Computed values

formula & symmetry & theory & result \\
\hline
tetragonal GdTiGe & I4/mmm & r2SCAN & energy above the convex hull 0.0 meV per atom; E_coh 5.00 eV atom⁻¹; N(EF) 0.32 per eV per atom; bare linear specific-heat coefficient γb 2.28 mJ/(mol K²); density 7.15 g/cm3 \\
orthorhombic CsHPo & Amm2 & r²SCAN+rVV10 & energy above the convex hull 13 meV per atom; E_coh 2.49 eV atom⁻¹; N(EF) 0.49 per eV per atom; bare linear specific-heat coefficient γb 3.45 mJ/(mol K²); density 5.23 g/cm3; energy of formation including the spin-orbit interaction -0.612 eV atom⁻¹ \\
YCuSn & P4/nmm & r2SCAN & energy above the convex hull 47 meV per atom; E_coh 4.39 eV atom⁻¹; N(EF) 0.29 per eV per atom; bare linear specific-heat coefficient γb 2.01 mJ/(mol K²); density 6.82 g/cm3; energy of formation including the spin-orbit interaction -0.635 eV atom⁻¹ \\
cubic Mo6GaSi & Pm-3 & r2SCAN & energy above the convex hull 0.0 meV per atom; E_coh 5.42 eV atom⁻¹; N(EF) 0.48 per eV per atom; bare linear specific-heat coefficient γb 9.04 mJ/(mol K²); density 9.44 g/cm3 \\
orthorhombic Rh3In2Sb & Cmcm & r2SCAN & energy above the convex hull 111 meV per atom; E_coh 4.36 eV atom⁻¹; N(EF) 0.32 per eV per atom; bare linear specific-heat coefficient γb 4.56 mJ/(mol K²); density 9.55 g/cm3; energy of formation including the spin-orbit interaction -0.410 eV atom⁻¹ \\
La2Ir2Sn & Immm & r2SCAN & energy above the convex hull 58 meV per atom; E_coh 5.88 eV atom⁻¹; N(EF) 0.72 per eV per atom; bare linear specific-heat coefficient γb 8.55 mJ/(mol K²); density 10.9 g/cm3; energy of formation including the spin-orbit interaction -0.796 eV atom⁻¹ \\
Cr3Ni12Al & P4/mmm & r2SCAN & energy above the convex hull 17 meV per atom; E_coh 4.46 eV atom⁻¹; N(EF) 0.97 per eV per atom; bare linear specific-heat coefficient γb 36.6 mJ/(mol K²); density 8.40 g/cm3 \\
monoclinic K2MgU2Te6 & C2/m & r²SCAN+rVV10 & energy above the convex hull 44 meV per atom; E_coh 3.89 eV atom⁻¹; N(EF) 0.15 per eV per atom; bare linear specific-heat coefficient γb 4.0 mJ/(mol K²); density 5.46 g/cm3; energy of formation including the spin-orbit interaction -1.098 eV atom⁻¹ \\
orthorhombic Zr2Ir2Al & Immm & r2SCAN & energy above the convex hull 53 meV per atom; E_coh 6.79 eV atom⁻¹; N(EF) 0.69 per eV per atom; bare linear specific-heat coefficient γb 8.10 mJ/(mol K²); density 10.92 g/cm3; energy of formation including the spin-orbit interaction -0.947 eV atom⁻¹ \\
Ba4Sr3Ca & C2/m & r2SCAN & energy above the convex hull 6 meV per atom; E_coh 1.96 eV atom⁻¹; N(EF) 0.47 per eV per atom; bare linear specific-heat coefficient γb 8.96 mJ/(mol K²); density 2.93 g/cm3 \\
La5GaTe4 & I4/m & r²SCAN+rVV10 & energy above the convex hull 5 meV per atom; E_coh 5.05 eV atom⁻¹; N(EF) 0.44 per eV per atom; bare linear specific-heat coefficient γb 10.3 mJ/(mol K²); density 6.33 g/cm3; energy of formation including the spin-orbit interaction -1.631 eV atom⁻¹ \\
Ca2Pd2P & C2/c & r2SCAN & energy above the convex hull 105 meV per atom; E_coh 4.04 eV atom⁻¹; N(EF) 0.25 per eV per atom; bare linear specific-heat coefficient γb 2.95 mJ/(mol K²); density 5.43 g/cm3 \\
V4Ni2P3 & Amm2 & r2SCAN & energy above the convex hull 12 meV per atom; E_coh 5.07 eV atom⁻¹; N(EF) 0.45 per eV per atom; bare linear specific-heat coefficient γb 9.54 mJ/(mol K²); density 6.39 g/cm3 \\
tetragonal ScZnGe2 & I4/mmm & r2SCAN & energy above the convex hull 49 meV per atom; E_coh 3.73 eV atom⁻¹; N(EF) 0.29 per eV per atom; bare linear specific-heat coefficient γb 2.76 mJ/(mol K²); density 6.16 g/cm3 \\
PrCoIn5 & P4/mmm & r2SCAN & energy above the convex hull 7 meV per atom; N(EF) 0.33 per eV per atom; bare linear specific-heat coefficient γb 5.39 mJ/(mol K²); density 8.01 g/cm3; total magnetic moment without the 4f contribution 0.00 μB per formula unit \\
orthorhombic La3AuO & Pnma & r²SCAN+rVV10 & energy above the convex hull 16 meV per atom; E_coh 5.47 eV atom⁻¹; N(EF) 0.59 per eV per atom; bare linear specific-heat coefficient γb 6.95 mJ/(mol K²); density 8.33 g/cm3; energy of formation including the spin-orbit interaction -1.619 eV atom⁻¹ \\